Simulation summary

compound; symmetry; method; minimum vertical separation between the two lowest conduction bands near the CBM (HSE06, up to 5 eV) [eV]
Mg2Zn2InNS4; Pca21; HSE; 1.74
Ga4SbAs3; P-43m; HSE; 1.00